Computed values

According to hybrid DFT (HSE06), the C<sub>O</sub>–F<sub>O</sub> complex in monoclinic ZrO<sub>2</sub> (P2<sub>1</sub>/c, #14) (remark: C_O–F_O(+7) may not be converged; C_O(+6) may not be converged) has an E<sub>b</sub> for (C<sub>O</sub>-F<sub>O</sub>)<sup>+7</sup> formed from C<sub>O</sub><sup>+6</sup> + F<sub>O</sub><sup>+1</sup> (isolated defects minus complex) of -0.63 eV.